CuNi3 (Pm-3m) by PW91 (remark: doubtful) => total spin moment per formula unit 1.30 μB
Eu3ZnN (Pm-3m) by DFT (r2SCAN) => total magnetic moment per formula unit 22.41 μB
LaIn2Bi (P4/mmm) by r2SCAN+rVV10 => total spin moment 0.00 μB per formula unit
Sm-123 (samarium barium copper oxide) by hybrid DFT (HSE06) (remark: another spin order may be lower) => net moment per formula unit 4.90 μB
NaGdP4O12 (P2_1/c) by DFT (r2SCAN) => total magnetic moment per formula unit 7.00 μB
CaEu3N2H2 (Cm) by DFT (r2SCAN) => total magnetic moment 21.00 μB per formula unit
Li2V3O5 (C2/m) by r2SCAN+U => net magnetic moment 0.00 μB/formula unit
CoRuBe8AlSi (R3m) by DFT (r2SCAN) => total spin moment per formula unit 0.00 μB
rock-salt VN (Fm-3m) by AM05 => total spin moment 0.00 μB/formula unit
MgNiSn2O6 (R3) by DFT (r2SCAN) (remark: another spin order may be lower) => magnetic moment per formula unit 2.0 μB
α-Sr2CrO4 (I4/mmm) by DFT-PBEsol (remark: other calculations of this phase find no net moment) => total magnetic moment 1.97 μB per formula unit
WPt3 (P-3m1) by DFT-PBEsol => net moment 0.00 μB/formula unit
Mn4Ir6P (I4/mmm) by DFT (r2SCAN) => total magnetic moment per formula unit 0.00 μB
MgZrN2 (P4/mmm) by DFT (r2SCAN) => net moment 0.00 μB/formula unit
Rb2WO3(SeO3) (Pnma) by hybrid DFT (HSE06) => total spin moment 0.00 μB/formula unit
RbLi5Mg3V4Si16O48 (P-1) by DFT (r2SCAN) => net moment 0.00 μB per formula unit
LaAl4 (I4/mmm) by r2SCAN+rVV10 => total spin moment 0.00 μB per formula unit
silicon pyrophosphate (SiP2O7) (P6_3/m) by DFT (r2SCAN) => net moment 0.00 μB per formula unit
Sc4ZrTi3In4 (C2/m) by DFT-PBEsol (remark: another spin order may be lower) => total magnetic moment 5.30 μB/formula unit
Cu3S8 (R-3) by r2SCAN+rVV10 => magnetic moment 0.00 μB/formula unit
ScTiRh2 (I4/mmm) by DFT (r2SCAN) => total spin moment per formula unit 0.00 μB
NaSi2As3 (Cc) by DFT (r2SCAN) => net moment 0.00 μB per formula unit
sodium chromium pyrophosphate (NaCrP2O7) (C2) by r2SCAN+U => net moment 0.00 μB/formula unit
SrCaGe2O6 (Pmn21) by r2SCANh => total magnetic moment 0.00 μB per formula unit